Within PET-OMAD-S (machine-learned potential), InAl2N3 [I-4m2] is found to have a volume of the unit cell of 143.9 Å³ and a number of formula units Z of 2.
hexagonal Sc3Hf [P6_3/mmc] was studied in GGA-PBE, where its volume of the unit cell equals 190.6 Å³, its number of formula units Z equals 2 and its volume per atom equals 23.82 Å³.
monoclinic ordered Sr0.5Ba0.5O2 [C2/m] was studied in vdW-DF2, where its volume of the conventional unit cell (12 atoms) equals 198.0 Å³.
Within PBE+D3(BJ), Al4AsP3 [P-43m] is found to have a cell volume of 166.5 Å³ and a number of atoms in the cell of 8.
orthorhombic Na2MgSeS [I2_12_12_1] was studied in GGA-PBEsol, where its unit cell volume (20 atoms) equals 521.0 Å³.
orthorhombic BaIn2 [Imma] was studied in GGA-PBEsol, where its unit-cell volume (12 atoms) equals 373.8 Å³ and its volume per atom equals 31.15 Å³.
Within PET-OMat-S (machine-learned potential), tetragonal Sr2NiTeO6 [I4/m] (remark: not the ground state) is found to have a cell volume (20 atoms) of 256.9 Å³ and a volume per atom of 12.85 Å³.
hexagonal Sc2Ru2AsP [P-6] was studied in LDA, where its cell volume V equals 268.3 Å³ and its number of atoms in the cell equals 18.